Simulation summary

With r2SCAN+rVV10, we obtain for CaAgSnTe3 (P21/m) an average volume per atom of 29.4 Å³ per atom.
Calculations on BaZrAsPO8 (Cm, monoclinic) ((001)-plane biaxial strain: -0.8%) with DFT-PBEsol yield a calculated band gap of 4.11 eV.
Calculations on Hf2GaN (P63/mmc) with the Boltzmann equation for a metal (on r2SCAN's electron-phonon coupling, with PBEsol's spin-orbit correction) yield an electron mean free path λ at room temperature (r2SCAN, with any SOC correction) of 7.2 nm, an intrinsic (phonon-limited) resistivity ρe-ph at room temperature (r²SCAN plus SOC correction, if any) of 25.96 micro-ohm cm, a r2SCAN resistivity of a square wire of width 8 nm at room temperature, including any spin-orbit correction of 39.7 micro-ohm cm, an electron Drude lifetime τD at room temperature from r2SCAN, with spin–orbit correction if any of 11.0 fs, a ratio of worst-direction to best-direction resistivity in r2SCAN, after any SOC correction of 1.63 and a phonon-limited resistivity at room temperature along the most conductive direction (r2SCAN, with any spin-orbit correction) of 22.62 micro-ohm cm.
Calculations on As on the In site in InGa7As8 (indium gallium arsenide) (F-43m, cubic) with r2SCAN with HSE06 band edges (remark: further charges may be stable) yield a (2+/1+) double donor level above the valence band of 0.44 eV and a (2+/1+) double donor level below the conduction band of 0.62 eV.